DFT results

PBEsol gives KZnSbBr2Cl4 [C2] a unit cell volume of 544.6 Å³ and a number of atoms in the cell of 18.

r2SCAN gives ZrNi4 [Imma] a unit cell volume (Z = 4) of 249.0 Å³.

r²SCAN+rVV10 gives AlGaAsSb [R3m] a unit cell volume (hexagonal axes) of 310.8 Å³ and a number of formula units Z of 3.

PET-MAD-S 1.6 (machine-learned potential) predicts that ScNb2B6 [P6/mmm] has a unit cell volume of 84.96 Å³, a number of formula units Z of 1 and a volume per atom of 9.440 Å³.